formula  symmetry  functional  result
orthorhombic CsAlSeS  Ama2  MS2  cell volume V 583.2 Å³; number of atoms in the cell 16
Mg4Pd3Pt2  P-3m1  r²SCAN  unit cell volume 139.7 Å³; number of formula units Z 1
triclinic Rb7LiHf22Te48  P1  r2SCAN+rVV10  unit cell volume 2636 Å³; number of formula units Z 1
orthorhombic HfZrTi2Si4  Pmmm  PET-MAD-S 1.6 (machine-learned potential)  volume of the conventional unit cell (8 atoms) 128.9 Å³
LiIn  Fd-3m  GGA-PBE  conventional cell volume 327.9 Å³; number of formula units Z 8
trigonal MnSnN2  P3m1  rev-vdW-DF2  cell volume (Z = 1) 58.87 Å³
SnSTe  P21/c  PET-OMat-S+D3(BJ) (machine-learned potential)  conventional cell volume (Z = 4) 374.8 Å³
heidornite (Na2Ca3B5O8(SO4)2(OH)2Cl)  -  r²SCAN  cell volume 1474 Å³; number of atoms in the cell 132; volume per atom 11.17 Å³
tetragonal Hf4NiGe  I422  GGA-PBEsol  volume of the conventional unit cell 217.5 Å³; number of atoms in the cell 12
monoclinic ordered Cd0.5Zn0.5O  Cm  r²SCAN  unit cell volume (24 atoms) 336.6 Å³
α-SnSe  Pnma  rev-vdW-DF2  unit-cell volume 218.0 Å³; number of atoms in the cell 8
orthorhombic Nb3Ru5Co4  Pmmm  MS1  volume of the conventional unit cell (Z = 1) 158.8 Å³
tetragonal Ti4IrCu  P4/mmm  r2SCAN+SOC  conventional cell volume (6 atoms) 92.06 Å³
trigonal Sc2InGa3N6  P-3m1  PET-OMAD-S+D3(BJ) (machine-learned potential)  unit cell volume (12 atoms) 123.4 Å³; volume per atom 10.28 Å³
rhombohedral TlBiTe2  R-3m  r2SCAN+rVV10  volume of the unit cell (hexagonal axes) 416.3 Å³; number of formula units Z 3
Cd3F2Br4  I4/mmm  SevenNet-0 (machine-learned potential)  volume of the conventional unit cell 565.4 Å³; number of formula units Z 2
hexagonal YCo3Ga2  P6/mmm  r²SCAN  unit-cell volume 266.6 Å³; number of atoms in the cell 18; volume per atom 14.81 Å³
tetragonal NbP  I41md  GGA-PBE  unit cell volume (Z = 4) 127.8 Å³; volume per atom 15.97 Å³
tetragonal TbMnO4  I41/amd  r2SCAN+U  cell volume 316.6 Å³; number of formula units Z 4
orthorhombic LiBF4  C2221  r²SCAN  unit cell volume (Z = 4) 310.8 Å³; volume per atom 12.95 Å³
Ba2Cu3Se2Te2  I4/mmm  GGA-PBEsol  unit cell volume (18 atoms) 471.4 Å³
trigonal CsLiZnF6  P312  GGA-PBEsol  cell volume V (9 atoms) 146.0 Å³
YGa  Cmcm  SevenNet-l3i5 (machine-learned potential)  unit cell volume 193.5 Å³; number of atoms in the cell 8; volume per atom 24.19 Å³
tetragonal Au4Cu4Ge  I4/mmm  r²SCAN  unit cell volume (18 atoms) 269.5 Å³; volume per atom 14.97 Å³